Crystal; Space group; Functional; Result
Ba5PdN; C2/c; r2SCAN; "Ba 5d PDOS at EF (states/eV/Ba atom) 0.52; Pd 4d PDOS at EF (states/eV/Pd atom) 0.022; N 2p PDOS at EF (states/eV/N atom) 0.13"
Y3Ir2; R-3c; r2SCAN; "Y 4d PDOS at EF (states/eV/Y atom) 0.47; Ir 5d PDOS at EF (states/eV/Ir atom) 0.16"